r²SCAN run on La4Ir6O19 [No. 197] finished: K_0 = 137 GPa